First-principles data

compound, space group, system, functional, work function φ [eV]
(001) Fe₂CuGe₂ surface, Pmma, "top layer Fe, then Ge", r²SCAN, 4.41
(100) Pd₇InSb₂ surface, I4/mmm, 8.0 Å thick layer, optB88-vdW, 4.58
(111) Sr₂Rh₄PtB₄ surface, Fmmm, "top layer Sr, then B", r²SCAN, 2.63
Sc3Ge7, Cmmm, "(001) surface, ending in ScGe4 over Sc2Ge3", r²SCAN, 4.42
(110) MgSc₂Ni surface, P4/mmm, 4.5 Å thick layer, HSE06, 3.38
(211) RhP₃ surface, Im3̄, "top layer 2 Rh, then P", r²SCAN, 4.29
(101̄1) Y₂Ru₃Ir surface, P6₃/mmc, "top layer YRu, then Y", r²SCAN, 2.98
(013) TaRu₂ surface, Pnma, -, r²SCAN, 4.68
(111) B33 HfPt surface, -, -, r²SCAN, 4.12
(100) MgIn surface, P4/mmm, "top layer In, then Mg", r²SCAN, 4.07
(101) Ir₄BeB₃ surface, I4/mcm, -, GGA-PBEsol, 5.21
(301̄) Pd₅Pb₃ surface, P2/c, -, r²SCAN, 4.38